Computed values

VAlAsO in P4/nmm by r²SCAN -> volume 14 Å³ per atom
Zr₅BiAs₂ in I4/mcm by r²SCAN -> nearest neighbours (Zr–As) 2.74 Å, nearest neighbours (Zr–Bi) 3.05 Å
Sr₆Zn₅Al in Cmmm, Ba_Sr defect (8-fold site), x_Ba = 16.7% by HSE -> density of states within about 0.4 eV of the Fermi level 0.609 states/eV per atom
Cu₂HgO in I4₁/amd by r²SCAN -> energy above hull 45 meV/atom, cohesive energy 3.11 eV/atom, density 8.16 g/cm³, formation energy with spin-orbit coupling -0.332 eV/atom
Sr₂PdAl₃ in P6₃/mmc by r²SCAN -> colour CIELAB (L*) 76, colour CIELAB (a*) 2, colour CIELAB (b*) -5, colour CIELAB (C*) 5
C₂₂H₃₂N₁₂O₁₀Zn in P1̄ by r²SCAN+rVV10 -> field gradient Vzz (Zn) 2.02 ×10²¹ V/m², field gradient's asymmetry (Zn) 0.55, quadrupole coupling size (Zn) 5.97 MHz, highest NQR line (Zn) 1.70 MHz
Zn₂Si₂PAs₃ in C2 by HSE -> theoretical band gap 1.8 eV
Zr₂N in P3̄m1 by r²SCAN -> density 6.65 g/cm³, cohesive energy 6.73 eV/atom, states at Fermi level 0.634 per eV per atom
AgSnBr₃ in P2₁/m by r²SCAN+rVV10 shifted to the HSE06 gap -> refractive index at long wavelengths 2.29, electronic permittivity 5.24, refractive index at 589 nm 2.42, birefringence at long wavelengths 0.071, birefringence at 589 nm 0.088, Abbe number 13
Pd4Zn3 in R-3 by r²SCAN -> magnetic moment 0.0 μB per atom
HgSiN2 in I-42d by DD-RSH-CAM -> theoretical band gap 1.9 eV
LaOF(100)/Lu₂O₃(110) interface by r²SCAN+rVV10 -> work of separation 1.36 J/m², shortest distance across 2.14 Å, interface dipole -0.216 eV